Computed values

Formula & Symmetry & System & Functional & Remark & Total energy minus that of the R3m configuration in which 20% of pairs are unlike [meV atom⁻¹] \\
\hline
W2S3Se & R3m & R3m order with 15% unlike pairs & HSE06+D3(BJ) & doubtful: it includes the strain energy of another functional's geometry & 0.807 \\